First-principles data

BaAlSi₄O₃N₅ (Cmc2₁, no. 36), T/K = 600 / DFT-r2SCAN / median free path of the heat carriers 1.5 nm / median group velocity of heat-carrying phonons 2.3 km s⁻¹ / τ_median of heat-conducting phonons 0.68 ps
Ba₄Zn (Pm3̄m, no. 221) / DFT-r2SCAN / intraband plasma frequency 2.24 eV / rms Fermi velocity ⟨v_F²⟩^(1/2) 3.26 ×10⁵ m/s / figure of merit ρ0λ 33.4 ×10⁻¹⁶ Ω m² / transport spin polarization -30 %
AgCu₃F₉ (P2₁, no. 4) / r²SCAN+U / average partial charge on silver by Bader partitioning 1.29 e / average partial charge on copper by Bader partitioning 1.58 e / average partial charge on fluorine by Bader partitioning -0.67 e
BaSrBi₂O₆ (P2₁, no. 4), electrons / HSE06 + spin-orbit coupling / (S²σ/τ)_max at T = 300 K subject to abs(S) ≥ 100 μV/K 2.7 ×10¹⁰ W/(m K² s) / (S²σ/τ)_max at T = 600 K subject to abs(S) ≥ 100 μV/K 19 ×10¹⁰ W/(m K² s)
Li2RaSiS4 (I-42m) / TASK / electron effective mass 0.47 m_e
Ru2GeP (P21/c) / DFT-r2SCAN / ρλ along the worst axis 57.8 ×10⁻¹⁶ Ω m²
L10-ordered FeAu / DFT-r2SCAN / r.m.s. amplitude of thermal vibration of Fe along the c-axis at T = 298 K 0.072 Å / Fe RMS displacement ⊥ c at 298 K 0.096 Å / r.m.s. amplitude of thermal vibration of Au along the c-axis at T = 298 K 0.095 Å / Au RMS displacement ⊥ c at 298 K 0.076 Å
CdZnGe₂As₄ (I4̄, no. 82) / DFT-r2SCAN / bulk modulus 65 GPa
BaSr₃Zn₃ (R3̄m, no. 166) / DFT-r2SCAN / crystallographic density Dx 3.50 g/cm³
Hf3Pd4As4 (Pm) / HSE06 + spin-orbit coupling / undoped electrical conductivity over relaxation time along the best-conducting direction at 300 K 31 ×10¹⁸ per Ω m s / undoped electrical conductivity over relaxation time along the best-conducting direction at 600 K 33 ×10¹⁸ per Ω m s / undoped electrical conductivity over relaxation time along the best-conducting direction at 900 K 37 ×10¹⁸ per Ω m s / undoped electrical conductivity normalised by relaxation time τ (second principal axis, 300 K) 22 ×10¹⁸ per Ω m s / undoped electrical conductivity normalised by relaxation time τ (second principal axis, 600 K) 24 ×10¹⁸ per Ω m s / undoped electrical conductivity normalised by relaxation time τ (second principal axis, 900 K) 25 ×10¹⁸ per Ω m s
Cs3KAg2F9 (P-3m1) / DFT-HSE06 / computed electronic band gap 1.06 eV
Sc₄AuC₂Bi (P6̄m2, no. 187) / DFT-r2SCAN / modulus of rigidity 52.5 GPa / Young's modulus E 135 GPa / negative ratio of transverse to axial strain 0.28 / crystallographic density Dx 7.11 g/cm³ / bulk modulus 102 GPa / universal elastic anisotropy (AU) 0.08
AlTaO3 (C2/m), (001) surface / the study of adsorption in HSE06 (starting from r²SCAN's structures) / hybrid-DFT (HSE06) adsorption energy for *H -1.03 eV
SiO₂(100) [I4̄2d] on GaF₃(101̄4) / r²SCAN+rVV10 / shortest interatomic distance across the interface 1.61 Å
FeSn₂(CN)₆ (P3̄, no. 147) / r²SCAN + spin-orbit coupling / spin-orbit-induced spin splitting in the valence band 0.00 meV / linear spin-splitting coefficient for holes 0.00 eV Å / spin splitting of the conduction band 0.00 meV / spin-splitting coefficient αCB 0.00 eV Å
CsH₂PO₄ (Fdd2, no. 43) / HSE06+BSE / EB of the lowest-lying direct exciton 1.292 eV / refractive index at 589 nm including excitonic effects 1.573 [experiment: CsH2PO4 (P21/m): refractive index = 1.524 (at 589 nm, greatest principal value, optical microscopy)]